Simulation summary

Crystal	Space group	System	Functional	Remark	Result	lab value
HfFe4B4	P42/nmc	-	DFT-r2SCAN	-	theoretical band gap Eg 0.00 eV	-
FeVSe2	P21/c	-	r2SCAN+rVV10	-	distance to the convex hull 81 meV atom⁻¹; energy of cohesion 4.48 eV per atom; ρ 5.54 g/cc	-
Mg6NiAu5	Cmmm	-	DFT-r2SCAN	-	K0 92 GPa	-
Y2Ni3AuSi4	P-4m2	-	DFT-r2SCAN	-	450 nm reflectance 46 %; 550 nm reflectance 45 %; 633 nm reflectance 47 %; 650 nm reflectance 48 %	-
RbLi2PuBr6	R3	-	DFT-HSE06	-	theoretical band gap Eg 3.40 eV	-
stannite Cu2CdGeSe4	I-42m	Se vacancy, in the growth that favours it most	r2SCAN with HSE06 band edges	further charges may be stable	charge-state 0 formation energy (EF at the VB maximum) 1.62 eV	-
Na2Ti(PO4)2	P-3	-	DFT-r2SCAN	-	enthalpy of formation -2.65 eV per atom	-
La2Ti2O7	P21	(10-1) surface, ending in O over O	DFT-r2SCAN	-	γ_surf 1.13 J/m2	-
Sr2Pd12Ga7(0001) surface	P-6	-	DFT-r2SCAN	-	γ_surf 1.19 J/m2	-
FePd6Au	P4/mmm	double counting: fixed, bands: r2scan, kelvin: 600	r2SCAN+DMFT at 600 K with a fixed double counting	-	DMFT magnetic-ion character of the band-edge states (lesser of the two edge values, 0 if there is no gap or a broad band defines it) 0.00 %; average long-lived magnetic moment of the Fe atoms from DMFT 3.12 Bohr magnetons	-
Sr2CaO3	P-3m1	vacant oxygen site, 2d site at (1/3, 2/3, 0.85)	r2SCAN with HSE06 band edges	further charges may be stable	E_ZPL (electron capture, initial charge +2) 2.61 eV; relaxation energy for electron capture in charge state +2 0.80 eV; avg. phonon energy (e⁻ capture at q = +2) 49 meV; lower bound on the Huang–Rhys factor S for electron capture in charge state +2 16.5; classical electron capture barrier ΔEb (initial charge +2) 1.01 eV; Eem (radiative e⁻ capture, initial charge +2) 1.80 eV	-
PaCoSn	F-43m	temperature: 900, bands: hse06, carriers: holes, doping: 19	AMSET without the carriers' screening of phonons (r2SCAN's bands fitted to HSE06's, with spin-orbit coupling)	-	AMSET-predicted Seebeck coefficient α at nh = 10¹⁹ cm⁻³ and T = 900 K 412 μV/K; peak thermoelectric power factor (PF) for holes calculated with AMSET at 900 K 77.2 μW/(cm K²); maximum p-type power factor along the best axis at 900 K from AMSET 77.2 μW/(cm K²); AMSET p-type PF_best/PF_worst at 900 K and the optimal doping for the best axis 1.0; peak p-type ZT at 900 K with an assumed lattice thermal conductivity 2.82	-
Li2(SH)(SeH)	Pmc2_1	-	r2SCAN shifted to the HSE06 gap	-	refractive index na at 589 nm 1.81; refractive index along the b axis at 589 nm 1.83; nc(589 nm) 1.88	-
K5AuO2Se	P4/mmm	-	r2SCAN+rVV10	-	in-plane (ab) hole effective mass 2.8 m_e; hole eff. mass (c direction) 6.8 m_e	-
ordered Ge0.25Si0.75C	Pmn2_1	temperature: 300, grain: 20	DFT-r2SCAN	-	lattice contribution to the thermal conductivity at room temperature, maximized over direction (Boltzmann equation, r2SCAN functional) 207.91 W/(m K); direction-averaged phonon thermal conductivity of the isotopically pure crystal at room temperature from the Boltzmann transport equation with r2SCAN 235.13 W/(m K); four-phonon contribution to the total scattering rate of heat-carrying phonons at room temperature (BTE, r2SCAN) 1.0 %; Λ50 at room temperature (phonon BTE, r2SCAN) 1017.6 nm; aa component of the lattice thermal conductivity tensor at room temperature (BTE with r2SCAN force constants) 199.80 W/(m K); BTE-calculated b-direction phonon thermal conductivity κph at room temperature in r2SCAN 185.00 W/(m K)	-
LaMg9Pd2	I4_1/amd	-	DFT-r2SCAN	-	mean La Bader volume 30.0 Å^3; mean Mg Bader volume 12.4 Å^3; mean Pd Bader volume 56.7 Å^3	-
magnesium gallium selenide	Fd-3m	-	DFT-PBEsol	-	K0 63 GPa	-
Ta2Fe3Ge(01-15) surface	R-3m	-	DFT-r2SCAN	-	work function Φ 4.21 eV	-
Zr6FeCd5	Immm	-	DFT-r2SCAN	-	maximum distance from Zr to its first-shell neighbors 3.249 Å	-
Zr2Rh2Sn	P4/mbm	-	DFT-r2SCAN	-	reflection dip wavelength λ_dip 480 nm; reflectance R(λ_dip) 48 %	-
LaYZn2As2O2	P4mm	nitrogen dopant on an oxygen site, Δμ at the growth limit of lowest defect ΔHf	r2SCAN with HSE06 band edges	-	charge-state 0 formation energy (EF at the VB maximum) 1.22 eV	-
inverse spinel copper(II) gallate	Imma	silicon dopant on a gallium site (4-fold site), 1 in every 8 substituted	r2SCAN0	doubtful: the cell isn't fully relaxed	theoretical largest energy gap near the Fermi level 2.020 eV; theoretical energy of the lowest unoccupied state relative to the highest occupied state 0.000 eV; total spin magnetic moment of the cell 3 Bohr magnetons; largest on-site spin moment 0.798 Bohr magnetons	CuGa2O4 (amorphous): optical gap 3.59 eV (film, as-deposited by RF sputtering, not crystallized, Tauc plot)
PrPdSb	P6_3/mmc	-	DFT-PBEsol	-	K0 92 GPa	-
Sr3P4	Fdd2	-	r2SCAN+rVV10 and r2SCAN	signs depend on the cell's orientation	piezoelectric constant d15 1.4 pC/N; piezoelectric constant d24 -1.8 pC/N; piezoelectric constant d31 0.4 pC/N; piezoelectric constant d32 -0.2 pC/N; piezoelectric constant d33 2.2 pC/N	-